DFT results

Formula  Space group  Functional  Remark  Enthalpy of formation [eV atom⁻¹]
SrSnP (strontium tin phosphide)  P4/nmm  r²SCAN+D3(BJ)  doubtful: it includes the strain energy of another functional's geometry  -0.89